DFT results

Q: What does HSE06 hybrid DFT give for WMo2STe3Se2 (Cm, monoclinic) ((001) plane strained biaxially by +3%)?
A: The calculated band gap E_g is 0.87 eV.

Q: What does r2SCAN meta-GGA give for a neutral missing S atom in Sc2SeS2 (Immm, orthorhombic) (at the S-rich extreme)?
A: The formation energy of the unrelaxed defect is 4.42 eV.

Q: What does HSE06 hybrid DFT give for substitutional N in carbon (Fd-3m, cubic) (remark: shallow levels aren't counted)?
A: The most positive stable net charge is 1 e and the lowest charge at which the defect is stable is -1 e.

Task: estimate the r²SCAN with spin-orbit coupling result for CdBeTe2 (P-4m2, tetragonal).
Answer: r2SCAN Rashba fraction of the CBM spin texture 0.00 %, r²SCAN single-axis weight of the spin polarisation at the bottom of the conduction band 50 %, r2SCAN overall share of conduction-band-edge spins along a single axis 50 % and valley splitting energy at the top of the valence band with the r2SCAN meta-GGA 0.000 meV